We ran r2SCAN+U shifted to the HSE06 gap on Li6NiO4 (Pmmn, orthorhombic) and found that its refractive index at 589 nm (along a) is 1.74, its refractive index at 589 nm (along b) is 1.77 and its refractive index at 589 nm (along c) is 1.72.

We ran r²SCAN on Sc2CoNi (P4/mmm, tetragonal) and found that its mean interband ε2 from 800 to 2500 nm is 15.

When C4H9N9O5 (P-1) is calculated with r2SCAN+rVV10, the formation energy is -0.3 eV per atom.

When Cs4Th2(P2S6)3 (P-1, triclinic) is calculated with r2SCAN+rVV10, the bulk over shear modulus is 1.81, the longitudinal sound speed is 3.09 km/s, the transverse sound speed is 1.74 km/s, the mean sound speed is 1.94 km/s, the Debye temperature is 192 K and the minimum lattice thermal conductivity is 0.41 W/(m K).

We ran r²SCAN on ScMg2In5 (I4/mmm, tetragonal) and found that its colour CIELAB (L*) is 90, its colour CIELAB (a*) is 0.00, its colour CIELAB (b*) is 3 and its colour CIELAB (C*) is 3.

We ran r2SCAN+rVV10 on C16H18N2O (P-1) and found that its calculated least direct gap is 3.68 eV.

We ran r²SCAN on CsCr3S5 (C2/m, monoclinic) and found that its mean field temperature is 365 K and its Curie Weiss temperature is 103 K.

We ran a dielectric-dependent hybrid + spin-orbit coupling on β-AlGaO3/β-Al1.25In0.25Ga0.5O3 on β-Al1.25In0.25Ga0.5O3(001) and found that its electron barrier from the first layer into the second is -0.267 eV, its calculated first layer's gap is 6.187 eV and its calculated second layer's gap is 5.997 eV.